First-principles data

Q: What does PBEsol give for TaHf₂NbGe₄ (tantalum hafnium niobium germanide) (space group Pmmm)?
A: The unit cell volume is 138.4 Å³ and the number of formula units Z is 1.

Q: What does PET-OMAD-S (machine-learned potential) give for Pb₆S₃SeTe₂ (space group C2/m)?
A: The unit cell volume is 687.3 Å³, the number of atoms in the cell is 24 and the volume per atom is 28.64 Å³.

Q: What does PET-MAD-S 1.6 (machine-learned potential) give for Ir4PdAuZn6 (space group I4/mmm)?
A: The unit cell volume (Z = 2) is 333.3 Å³ and the volume per atom is 13.89 Å³.

Q: What does PBE give for bixbyite V₂O₃?
A: The volume of the unit cell is 833.1 Å³, the number of atoms in the cell is 80 and the volume per atom is 10.41 Å³.

Q: What does r²SCAN give for Ca3Y2Sb4 (space group P21/c)?
A: The cell volume V is 1084 Å³ and the number of formula units Z is 4.

Task: estimate the r²SCAN result for ordered Sn₀.₅Si₀.₁₂₅Ge₀.₃₇₅ (space group R3m).
Answer: conventional cell volume (hexagonal axes) 683.2 Å³ and number of atoms in the cell 24

Task: estimate the LDA result for Sn₂BiSb₃Te₈ (space group Pm).
Answer: unit cell volume 441.1 Å³ and number of atoms in the cell 14

Q: What does PET-OMat-S (machine-learned potential) give for intermetallic La₅YAu₄In₂ (space group I4mm)?
A: The unit cell volume (Z = 2) is 665.5 Å³.

Task: estimate the PET-OMAD-S (machine-learned potential) result for MgGeTe₂ (space group P4/mmm).
Answer: volume of the conventional unit cell (Z = 1) 102.1 Å³

Q: What does r²SCAN give for WFe₂B₂ (tungsten iron boride) (space group Cmmm)?
A: The volume of the conventional unit cell (10 atoms) is 96.10 Å³ and the volume per atom is 9.610 Å³.

Task: estimate the r²SCAN result for intermetallic Ag₆SnBi (space group Pmm2).
Answer: unit cell volume 157.6 Å³, number of formula units Z 1 and volume per atom 19.70 Å³

Q: What does MACE-MPA-0 (machine-learned potential) give for ordered Mg₀.₅Zn₀.₅Se₀.₂₅Te₀.₇₅ (space group Pm)?
A: The cell volume V (8 atoms) is 244.7 Å³.

Task: estimate the r2SCAN+rVV10 result for Rb₂CuAlP₂ (rubidium copper aluminum phosphide) (space group Ibam).
Answer: unit-cell volume 552.7 Å³ and number of atoms in the cell 24

Q: What does PBEsol give for LiCd2GaS4 (space group I-42m)?
A: The cell volume V is 355.4 Å³, the number of atoms in the cell is 16 and the volume per atom is 22.21 Å³.

Task: estimate the r²SCAN result for Fe₂Se₃ (iron selenide) (space group Imm2).
Answer: unit cell volume (Z = 2) 244.9 Å³

Q: What does r²SCAN give for BiMgF₆ (bismuth magnesium fluoride) (space group Fm-3m)?
A: The cell volume is 553.9 Å³ and the number of formula units Z is 4.

Q: What does r²SCAN give for Na₄Si₂Se₅ (space group P-1)?
A: The cell volume is 535.9 Å³ and the number of atoms in the cell is 22.

Task: estimate the PBE result for CaGe₂O₅ (space group P-1).
Answer: unit cell volume 189.8 Å³, number of formula units Z 2 and volume per atom 11.86 Å³

Q: What does PET-MAD-S 1.6 (machine-learned potential) give for CsKRb₂Zr₂F₁₂ (space group P3m1)?
A: The conventional cell volume is 315.6 Å³ and the number of formula units Z is 1.

Q: What does HSE06 give for SrPdBr₆ (strontium palladium bromide) (space group R-3)?
A: The unit cell volume (hexagonal axes, 24 atoms) is 749.0 Å³.

Q: What does r2SCAN+rVV10 give for ordered BeSn₀.₅Si₀.₅P₂ (space group I-4)?
A: The cell volume V is 289.8 Å³, the number of atoms in the cell is 16 and the volume per atom is 18.11 Å³.

Task: estimate the r²SCAN result for La8CuSn2 (space group P-1).
Answer: unit cell volume (11 atoms) 355.3 Å³

Task: estimate the PBEsol result for Cs₅AgO₂Te (space group P4/mmm).
Answer: cell volume V 338.3 Å³ and number of atoms in the cell 9

Q: What does r2SCAN+U give for Li₄Ni₃Ti₅O₁₆ (lithium nickel titanium oxide) (space group P2₁)?
A: The cell volume is 574.0 Å³ and the number of atoms in the cell is 56.